| crystal | space group | method | remark | result |
|---|---|---|---|---|
| Ru2MgCaO6 | P312, #149 | N12 | not the ground state | unit cell volume (Z = 1) 119.0 Å³ |
| rock-salt ZrC | Fm-3m | revTPSS | - | cell volume (Z = 4) 103.6 Å³ |
| high quartz (SiO2) | - | PBE | - | unit-cell volume (9 atoms) 126.2 Å³ |
| MoNi2Se5 | P312, #149 | r2SCAN+rVV10 | - | unit-cell volume 613.1 Å³; number of formula units Z 4 |
| Ti | I4/mmm, #139 | PBE | - | cell volume V 34.30 Å³; number of atoms in the cell 2 |
| Sn4SiGe3 | Pmm2, #25 | SevenNet-l3i5 (machine-learned potential) | - | conventional cell volume 230.3 Å³; number of formula units Z 1 |
| Pd5Sr | P6/mmm, #191 | r2SCAN | - | unit cell volume (Z = 1) 111.3 Å³; volume per atom 18.55 Å³ |
| LuYO3 | P63/mmc | r2SCAN | - | unit cell volume 146.3 Å³; number of formula units Z 2 |
| In4NPSb2 | R3m, #160 | PBEsol | - | unit cell volume (hexagonal axes) 647.9 Å³; number of atoms in the cell 24 |
| SiAs2 | Pnma, #62 | r2SCAN+rVV10 | - | cell volume (12 atoms) 281.4 Å³ |
| HgGe3Si4As2 | P-3m1, #164 | r2SCAN+rVV10 | - | volume of the conventional unit cell 463.6 Å³; number of formula units Z 2; volume per atom 23.18 Å³ |
| Mg2PdK2Cl8 | C2/m, #12 | r2SCAN | - | cell volume V (26 atoms) 647.6 Å³; volume per atom 24.91 Å³ |